Simulation summary

[r2SCAN+rVV10] Ca8Bi5As (space group I-4): shear modulus = 18.0 GPa, Young's modulus = 47.0 GPa, Poisson ratio = 0.30, density = 5.62 g/cm³, hydrostatic bulk modulus = 40.0 GPa, universal anisotropy index = 0.76
[PBEsol+DMFT] Fe6Mg2SnPb3 (space group Imm2), at a pressure of 9 GPa: largest lasting moment of a d shell in the paramagnet = 1.728 μB, largest instantaneous moment of a d shell = 2.246 μB, mass enhancement of the quasiparticles = 4.606
[r2SCAN+rVV10] WOF3 (space group Cmcm), two-dimensional structure, layer number N = 1: cleavage energy = 0.43 J/m2
[r2SCAN] ScPt2Au (space group P4/mmm): nearest neighbours (Pt–Au) = 2.83 Å, nearest neighbours (Sc–Pt) = 2.83 Å
[PBEsol] K2Na2SeTe (space group P4mm): bulk modulus = 20 GPa
[r2SCAN] Co2Ag2Ni (space group I4mm) (remark: doubtful: it relaxed to a cell whose proportions differ from the given one's by over 8%): density of states within about 0.2 eV of the Fermi level = 0.697 states/eV per atom, spin polarisation near the Fermi level = -61.31 %, largest spin moment on one atom = 2.130 μB
[r2SCAN+U] RbZnPuF6 (space group Imma): other spins edge below the valence band top = 2.30 eV, other spins edge above the conduction band bottom = 0.91 eV
[r2SCAN shifted to the HSE06 gap] AgAlSnS4 (space group I-4): refractive index at long wavelengths = 2.35, electronic permittivity = 5.54, refractive index at 589 nm = 2.51, birefringence at long wavelengths = 0.038, birefringence at 589 nm = 0.047, Abbe number = 9.4
[optB86b-vdW] Y2B3C2 (space group Cmmm): energy of formation = -0.59 eV/atom
[the study of doping limits (r2SCAN, against HSE06's band edges)] Li2Zn3Sn2S8 (space group P-4): p-type doping limit above the valence-band top = 1.40 eV, n-type doping limit below the conduction-band bottom = 0.61 eV, lower doping limit = 0.61 eV
[r2SCAN+rVV10] C16H16ClNO2 (space group P-1): electron density of states mass = 9.5 m_e, effective density of conduction states at 300 K = 7.4e+20 per cm³, distance to the next conduction band = 0.03 eV, hole mass = 7.3 m_e, hole density of states mass = 4.7 m_e, effective density of valence states at 300 K = 2.5e+20 per cm³
[r2SCAN] RbBa4F10 (space group I4/mmm): electrons per atom (filled shells, Rb 4p) = 6.0, band centre from the Fermi level (filled shells, Rb 4p) = -6.47 eV, electrons per atom (filled shells, Ba 5p) = 5.9, band centre from the Fermi level (filled shells, Ba 5p) = -8.22 eV, electrons per atom (filled shells, F 2p) = 5.8, band centre from the Fermi level (filled shells, F 2p) = -0.82 eV
[BLYP+D3(BJ)+SOC] AgCdIrH6 (space group F-43m): lowest optical phonon at the zone centre (negative if imaginary) = -382.7 cm⁻¹
[r2SCAN] Zr2TiNi2 (space group Immm): plasma frequency = 3.66 eV, rms Fermi velocity = 2.65 ×10⁵ m/s, resistivity times mean free path = 10.3 ×10⁻¹⁶ Ω m², lowest plasma frequency = 3.34 eV, highest plasma frequency = 3.82 eV, resistivity times mean free path along best axis = 9.11 ×10⁻¹⁶ Ω m²
[r2SCAN+U] GdYb2VO6 (space group C2/m): states at the Fermi level per eV per atom of its element (Gd 5d) = 0.057, states at the Fermi level per eV per atom of its element (Gd 4f) = 0.004, states at the Fermi level per eV per atom of its element (Yb 5d) = 0.048, states at the Fermi level per eV per atom of its element (Yb 4f) = 4.81, states at the Fermi level per eV per atom of its element (V 3d) = 0.46, states at the Fermi level per eV per atom of its element (O 2p) = 0.035
[r2SCAN] orthorhombic strontium hafnate (space group Pnma): electronic permittivity = 4.08, lowest optical vibration at Γ = 88 cm⁻¹, highest vibration at Γ, with the longitudinal shift = 814 cm⁻¹, mean frequency of the polar vibrations = 169 cm⁻¹, least principal static permittivity = 27.0